DFT results

| compound | symmetry | method | remark | result |
|---|---|---|---|---|
| KBrF2 | R-3m | DFT (PBEsol) | - | unit cell volume (hexagonal axes, Z = 3) 285.8 Å³ |
| YAgSnTe3 | P21/m | hybrid DFT (HSE06) | - | volume of the conventional unit cell (12 atoms) 364.5 Å³ |
| Hf2OsTe2 | R3m | r²SCAN+rVV10 | - | conventional cell volume (hexagonal axes) 387.0 Å³; number of formula units Z 3 |
| Zr2Ni2AlSb | I-42d | DFT (r2SCAN) | - | cell volume 437.0 Å³; number of formula units Z 4 |
| Nb3Fe8Ni | R3m | DFT (r2SCAN) | - | conventional cell volume (hexagonal axes, 36 atoms) 470.5 Å³ |
| C6HBr2N3O6 | C2 | HSE06+D3(BJ) | - | unit cell volume (Z = 2) 515.8 Å³ |
| KBr2Cl | P4/mmm | PET-MAD-S 1.6 (machine-learned potential) | - | unit-cell volume 158.7 Å³; number of formula units Z 1 |
| Ba3Cu26O16 | C222 | r²SCAN+U | - | cell volume (90 atoms) 1339 Å³ |
| Pb6STe2Se3 | C2/m | GFN1-xTB (tight binding) | - | cell volume V 641.2 Å³; number of atoms in the cell 24; volume per atom 26.72 Å³ |
| grossite (CaAl4O7) | - | DFT (r2SCAN) | - | volume of the conventional unit cell (48 atoms) 596.1 Å³; volume per atom 12.42 Å³ |
| wurtzite BN | - | rSCAN | - | cell volume V (Z = 2) 23.49 Å³ |
| SbAsF6 | Pm | PET-MAD-S 1.6+D3(BJ) (machine-learned potential) | doubtful: it relaxed to a cell whose proportions differ from the given one's by over 8% | volume of the unit cell 127.2 Å³; number of atoms in the cell 8 |
| Rh3Ni2Cu | P3m1 | PET-OMat-S (machine-learned potential) | - | cell volume (Z = 1) 77.20 Å³; volume per atom 12.87 Å³ |
| CrAgIn8 | P4/nmm | DFT (r2SCAN) | - | cell volume (Z = 8) 1894 Å³ |
| Mn2NiGe2 | Pmma | DFT (r2SCAN) | - | volume of the unit cell (Z = 2) 143.4 Å³ |
| Ga3Al4P6As | R3m | DFT (r2SCAN) | - | unit-cell volume (hexagonal axes) 870.2 Å³; number of atoms in the cell 42 |
| Cs2Rh2NiS4 | Cmme | hybrid DFT (HSE06) | - | unit cell volume 924.7 Å³; number of atoms in the cell 36 |
| K3Si3B2O10Cl | P1 | DFT (r2SCAN) | - | unit cell volume 260.5 Å³; number of formula units Z 1 |
| ZrOS | P213 | DFT (PBE) | - | volume of the conventional unit cell (Z = 4) 189.6 Å³ |
| ZnO | Pnma | DFT (r2SCAN) | - | volume of the unit cell 193.1 Å³; number of formula units Z 8; volume per atom 12.07 Å³ |
| AgMn(SO4)2 | P-1 | r²SCAN+U | - | unit-cell volume (12 atoms) 151.6 Å³ |
| Ca4PtAg | C2/c | DFT (PBEsol) | - | cell volume (Z = 4) 693.2 Å³ |
| SrThI6 | P-31c | r²SCAN+rVV10 | - | unit cell volume (16 atoms) 752.3 Å³; volume per atom 47.02 Å³ |
| YPt3Ge | P4mm | PET-MAD-S 1.6 (machine-learned potential) | - | cell volume 93.39 Å³; number of atoms in the cell 5 |
| Mn2VSe3 | P63/mcm | DFT (r2SCAN) | - | unit cell volume 232.6 Å³; number of atoms in the cell 12 |
| LiAg2F4 | Fd-3m | SevenNet-l3i5 (machine-learned potential) | - | volume of the conventional unit cell 816.5 Å³; number of formula units Z 8; volume per atom 14.58 Å³ |
| NaLuTi2O6 | Amm2 | DFT (PBE) | - | unit cell volume (20 atoms) 236.8 Å³; volume per atom 11.84 Å³ |
| chalcopyrite MgGeP2 | - | hybrid DFT (HSE06) | - | volume of the unit cell (16 atoms) 352.5 Å³ |
| YRu | Pm-3m | AM05 | - | cell volume 37.76 Å³; number of formula units Z 1 |
| NaAuUSe3 | Cmcm | r²SCAN+rVV10 | - | unit cell volume 593.8 Å³; number of atoms in the cell 24 |
| Zr3TiIn4Si6Te2 | Amm2 | r²SCAN+rVV10 | - | unit cell volume 650.9 Å³; number of formula units Z 2 |
| WPt12Cu3 | P4/mmm | DFT (r2SCAN) | - | volume of the conventional unit cell (16 atoms) 234.2 Å³ |